Compound & Symmetry & System & Theory & Remark & Result & experimental value \\
\hline
wurtzite BeS & - & temp. 600 K & r²SCAN & - & phonon frequency below which 50% of the heat is carried for a grain size of 100 nm 202 1/cm; phonon frequency below which 90% of the heat is carried for a grain size of 100 nm 285 1/cm & - \\
Ag1 Ba1 F1 S1 & P4/nmm, tetragonal & O$_{F}$, at the allowed chemical potentials that minimize its formation energy & r2SCAN with HSE06 band edges & further charges may be stable & energy of defect formation with the Fermi level at the gap centre 1.04 eV & - \\
Fe2Pd9Cu & P4/mmm & - & r²SCAN & - & number of electrons in occupied 3d states per Fe atom 6.3; occupied Fe 3d band center relative to the Fermi level -4.04 eV; number of electrons in occupied 4d states per Pd atom 9.3; occupied Pd 4d band center relative to the Fermi level -2.87 eV; number of electrons in occupied 3d states per Cu atom 9.8; occupied Cu 3d band center relative to the Fermi level -2.12 eV & - \\
Cl8 Ge2 In1 Na1 & P$\bar{1}$, triclinic & - & r2SCAN+rVV10 shifted to the HSE06 gap & - & threshold energy for direct absorption of 1 per micrometer 3.79 eV; theoretical E$_{onset}$ − E$_g$ 0.04 eV; threshold energy for direct absorption of 10 per micrometer 3.92 eV; optical absorption coefficient for vertical transitions at a wavelength of 589 nm 0.00 per μm; ideal PCE at 0.5 μm absorber thickness (direct transitions only) 0.3 % & - \\
Zn$_2$SiO$_4$-II & - & - & r²SCAN & - & highest phonon frequency ω$_{max}$ 991 1/cm; highest zone-center longitudinal optical phonon frequency 991 1/cm; average phonon frequency 425 1/cm; Debye temperature from the first moment of the phonon density of states 816 K; largest gap in the phonon spectrum 211 1/cm; ZPVE 79.1 meV per atom & Zn2SiO4 (willemite, R-3): Debye temperature 815 K (298 K, calorimetric, effective value from heat capacity at room temperature) \\
P2 Sb1 Sc6 Se3 & C2/m, monoclinic & - & r²SCAN & - & reflectance dip wavelength 700 nm; R$_{min}$ at the reflectivity dip 29 % & - \\
Ag1 Cd1 Cu1 Ge1 Se4 & I$\bar{4}$, tetragonal & V$_{Se}$, at the allowed chemical potentials that minimize its formation energy & r2SCAN+rVV10 with HSE06 band edges & further charges may be stable & defect formation energy at the valence band maximum (q = 0) 1.43 eV; defect formation energy at the valence band maximum (q = -1) 2.49 eV; defect formation energy at the valence band maximum (q = -2) 3.78 eV & - \\
Co1 Ir1 O4 & Cmmm, orthorhombic & - & r2SCAN+U & - & elastic constant C$_{11}$ 414 GPa; elastic constant C$_{12}$ 39.1 GPa; elastic constant C$_{13}$ 104 GPa; elastic constant C$_{22}$ 276 GPa; elastic constant C$_{23}$ 131 GPa; elastic constant C$_{33}$ 431 GPa & - \\
RbSn2(PO4)3 & R-3 & Sn vacancy, site 6c at 0 0 0.34 & r2SCAN with HSE06 band edges & - & no. of unpaired e⁻ (charge -3) 1; no. of unpaired e⁻ (charge -4) 0.00 & - \\
O5 S1 Ti1 & C2/c, monoclinic & (010) face, outermost layer 2 O, subsurface 2 O and Ti & r²SCAN & - & energy of occupied surface states above the valence band maximum 0.18 eV; direction-averaged surface stress (tensile positive) 0.0 N/m & - \\
C2 O1 Zr6 & Pnnm, orthorhombic & - & r²SCAN & - & elastic constant C$_{11}$ 262 GPa; elastic constant C$_{12}$ 93.5 GPa; elastic constant C$_{13}$ 92.0 GPa; elastic constant C$_{22}$ 294 GPa; elastic constant C$_{23}$ 87.7 GPa; elastic constant C$_{33}$ 264 GPa & - \\
ordered MoTe$_{0.5}$Se$_{1.5}$ & P3m1, trigonal & temp. 600 K & r2SCAN+rVV10 & - & frequency below which phonons contribute 50% of κ$_L$ 61 1/cm; frequency below which phonons contribute 90% of κ$_L$ 120 1/cm & - \\
FeRhIr & P3m1 & - & r²SCAN & - & number of electrons in occupied 3d states per Fe atom 6.5; occupied Fe 3d band center relative to the Fermi level -3.24 eV; number of electrons in occupied 4d states per Rh atom 8.2; occupied Rh 4d band center relative to the Fermi level -2.94 eV; number of electrons in occupied 5d states per Ir atom 7.9; occupied Ir 5d band center relative to the Fermi level -3.54 eV & - \\
Cmcm YSi(111) on Immm Nb3B4(001) & - & - & r2SCAN+rVV10 & - & work of separation 3.18 J/m2; smallest cross-interface atomic separation 2.45 Å; contact potential difference V$_{CPD}$ -0.381 eV & - \\
Pt3 Rh1 Sb4 & P2/m, monoclinic & - & r²SCAN & - & absorption cross section per unit volume of a small sphere in water from 400 to 700 nm 22 μm²/μm³; absorption cross section per unit volume of a small sphere in water from 700 to 1350 nm 4.1 μm²/μm³ & - \\
Ba4 Bi1 Se2 & I4$_1$/amd, tetragonal & - & r2SCAN+rVV10 & - & net spin magnetisation including spin-orbit coupling 0.94 μB per formula unit & - \\
Hf1 In1 S1 & P4/nmm, tetragonal & - & r²SCAN & - & heat of formation -0.84 eV/atom & - \\
Zr6AlTe2 & P-62m & - & r²SCAN & - & mean atomic volume 22.1 Å^3/atom & - \\
Fe8 Nb3 Zr1 & P3m1, trigonal & - & r²SCAN & - & heat of formation -0.06 eV/atom & - \\
Cr1 N2 & P6$_3$/mmc, hexagonal & (0001) face, outermost layer N, subsurface Cr & r²SCAN & - & direction-averaged surface stress (tensile positive) -2.0 N/m & - \\
F4 Hg1 Na2 & C2/m, monoclinic & - & PET-MAD-S 1.6 (machine-learned potential) & - & heat of formation -2.36 eV/atom & - \\
Cu1 Np1 S2 & P2$_1$/c, monoclinic & - & LDA+SOC & - & maximum spin magnetic moment on a single atom 3.271 Bohr magnetons; maximum absolute site-resolved orbital moment m$_{orb}$ 2.852 Bohr magnetons & - \\
Bi3 Sb3 Zr10 & P$\bar{6}$2m, hexagonal & - & r²SCAN & - & absorption cross section per unit volume of a small sphere in water from 400 to 700 nm 15 μm²/μm³; absorption cross section per unit volume of a small sphere in water from 700 to 1350 nm 4.8 μm²/μm³ & - \\
Mn8 Sn5 Ti7 & I4/m, tetragonal & (110) face & r²SCAN & - & surface energy γ 1.70 J/m2 & - \\
Ag4 Ge1 S8 Sn1 Zn2 & P1, triclinic & - & HISS & - & orientationally averaged effective hole mass (harmonic average) 0.571 m₀; mixing enthalpy with respect to Pc Ag$_2$ZnSnS$_4$ and Pc Ag$_2$ZnGeS$_4$ 2.371 meV per atom & - \\
Ni1 Pd2 Si8 Ti5 & Pm, monoclinic & - & LDA & doubtful: it includes the strain energy of another functional's geometry & heat of formation -0.60 eV/atom & - \\
Np4 Pu1 S10 & I4/m, tetragonal & - & r2SCAN shifted to the HSE06 gap & - & theoretical E$_{onset}$ − E$_g$ 0.34 eV; threshold energy for direct absorption of 10 per micrometer 1.92 eV; optical absorption coefficient for vertical transitions at a wavelength of 589 nm 11 per μm; ideal PCE at 0.5 μm absorber thickness (direct transitions only) 23.8 % & - \\
Mo1 Pt1 Se6 V1 & Cm, monoclinic & 2D sheet, 2 monolayers & r2SCAN+rVV10 & - & energy of cleavage 0.49 J/m2 & - \\
Mo2 S6 W1 & - & 2D sheet, ε$_{biax}$ = +4.5% in plane & G0W0+BSE & - & E$_b$ (lowest direct exciton) 0.432 eV & - \\
zincospiroffite (Zn$_2$Te$_3$O$_8$) & - & temperature: 300, mass of: Zn, mass: 24.3 & Boltzmann equation in r2SCAN, with Zn's mass set to 24.3 & - & relative coherence contribution to the lattice thermal conductivity at room temperature (BTE, r2SCAN, one element's mass changed) 23.95 %; 4-phonon to total scattering rate ratio τ$_{4ph}$⁻¹/τ$_{tot}$⁻¹ for heat-carrying modes with one element's mass rescaled (phonon BTE, r2SCAN, 300 K) 14.9 %; κ-weighted median phonon MFP at room temperature with mass substitution on one element (Boltzmann transport, r2SCAN meta-GGA) 13.8 nm; a-axis lattice thermal conductivity κ$_{lat}$ at room temperature with mass substitution on one element (r2SCAN, phonon BTE) 2.19 W/m-K; b-axis lattice thermal conductivity at room temperature (BTE, r2SCAN) with the atomic mass of one element changed 1.84 W/m-K; c-axis lattice thermal conductivity at room temperature from the Boltzmann transport equation in r2SCAN with the atomic mass of one element altered 2.28 W/m-K & - \\
Ba4 C5 Ni3 & C2/m, monoclinic & - & r²SCAN & - & ħω_p (intraband, unscreened) 1.36 eV; smallest principal Drude plasma energy ħω_p 0.70 eV; absorptance averaged over the solar spectrum in the opaque limit 64 %; visible light transmission (VLT) through a 10 nm film 45 %; hyperbolic bandwidth 0.00 eV; avg. Im ε$_{inter}$ for λ from 800 to 2500 nm 13 & - \\
hexagonal Cd(10$\bar{1}$0) on top of tetragonal CdSnP$_2$(100) & - & - & r2SCAN+rVV10 & this method failed a lab check: work of separation & work of separation 0.98 J/m2 & - \\